| formula | symmetry | functional | result |
|---|---|---|---|
| SrCaSb | I4/mmm | GGA-PBEsol | unit cell volume 401.1 Å³; number of formula units Z 4; volume per atom 33.42 Å³ |
| Zn6S4SeTe | P3m1 | r²SCAN | unit cell volume (Z = 1) 258.0 Å³ |
| anatase TiO2 | I41/amd | RPBE | unit cell volume 143.3 Å³; number of formula units Z 4 |
| LiSrCuSiS4 | P1 | r²SCAN | unit cell volume (Z = 2) 334.4 Å³; volume per atom 20.90 Å³ |
| perovskite CdTiO3 | Pnma | SevenNet-l3i5 (machine-learned potential) | unit cell volume (Z = 4) 227.4 Å³ |
| VBr3 | P63/mcm | r²SCAN+U | unit cell volume 246.6 Å³; number of formula units Z 2; volume per atom 30.83 Å³ |
| ordered PtS0.5Se1.5 | P3m1 | PBE+D3(BJ) | unit cell volume (12 atoms) 229.1 Å³; volume per atom 19.09 Å³ |
| GeSb2Se2Te2 | R3m | rev-vdW-DF2 | unit cell volume (hexagonal axes) 598.3 Å³; number of atoms in the cell 21 |
| ordered CsI2.5Cl0.5 | R-3m | GGA-PBEsol | unit cell volume (hexagonal axes, 24 atoms) 1042 Å³ |
| HfTi2N3 | P-3m1 | PET-OMat-S (machine-learned potential) | unit cell volume (6 atoms) 62.17 Å³ |
| NiSnSb2 | R3m | DFT-LDA | unit cell volume (hexagonal axes, Z = 3) 323.4 Å³ |
| GeSnO4 | P21/m | RPBE | unit cell volume 159.5 Å³; number of formula units Z 2 |
| La6NbO12 | R-3 | r²SCAN | unit cell volume (hexagonal axes) 916.0 Å³; number of atoms in the cell 57 |
| K2H4CoS2O10 | P-1 | PET-OMat-S (machine-learned potential) | unit cell volume (Z = 1) 233.9 Å³; volume per atom 12.31 Å³ |
| Ti5VC3 | P31m | PET-OMAD-S (machine-learned potential) | unit cell volume 112.4 Å³; number of formula units Z 1; volume per atom 12.49 Å³ |
| LiCu2VS4 | P-42m | GGA-PBEsol | unit cell volume 317.8 Å³; number of atoms in the cell 16; volume per atom 19.86 Å³ |